DFT results

formula, space group, theory, result
Mg2Ir5SiB2, P4/mbm, r2SCAN meta-GGA, net moment per formula unit 0.00 μB
K4CuCl3, Pm-3m, r²SCAN+rVV10, total spin moment 0.00 μB/formula unit